First-principles data

| compound | symmetry | functional | result |
|---|---|---|---|
| Cd₂Mg₃HgZn₂S₈ | C2 | r²SCAN | conventional cell volume 730.8 Å³; number of formula units Z 2; volume per atom 22.84 Å³ |
| intermetallic YSc₂Pb₄ | Immm | r²SCAN | conventional cell volume 389.5 Å³; number of atoms in the cell 14 |